formula & space group & system & theory & site-averaged isomer shift δ$_{IS}$ (CaSnO$_3$ or SnO$_2$ reference) [mm/s] \\
\hline
Sn$_2$(BF$_4$)F$_3$ & Pnma & 119Sn Mössbauer spectrum & r2SCAN+rVV10 & 3.65 \\
YPdSn & P-62m & 119Sn Mössbauer spectrum & DFT (r2SCAN) & 1.75 \\